{"formula": "Ca2AgGa6Sn", "sg": "C222", "case": "Ba substituting for Ca, 1 in 6", "xc": "DFT-HSE06", "remark": "doubtful: it includes the strain energy of another functional's geometry", "substitution energy [eV]": -0.39}